Calculated properties

With r2SCAN meta-GGA, we obtain for Rh (Fm-3m) (at 300 K) a third-order force as a percentage of the second-order force for classical thermal displacements of 15, a percentage contribution of four-phonon processes to the scattering of heat-carrying phonons of 31 and a wave-like tunneling share of κ$_L$ in percent of 0.00.